Within DFT (r2SCAN), an electron trapped by its own lattice distortion in ordered Mg0.125Zn0.875O (#8) (remark: no self-trapped carrier was found) is found to have an energy gain upon self-trapping of 0.00 eV.
ZrTa2GaC2 (P63mc) was studied in DFT (PBEsol) (remark: without LO-TO splitting), where its ω_max(Γ) equals 653 cm⁻¹.
As6Ga7Sb (#160) (+1% (0001) biaxial strain) was studied in PET-OMat-S (machine-learned potential), where its average volume per atom equals 25.1 Å³/atom.
Within r2SCAN shifted to the HSE06 gap, Hg2WO4 (C2/c) is found to have a real part of the refractive index for E ∥ b at 589 nm of 2.31, an index of refraction at 589 nm for light polarized 30° from the c-axis of 2.43 and a refractive index at 589 nm in a direction 55° from the a axis of 2.83.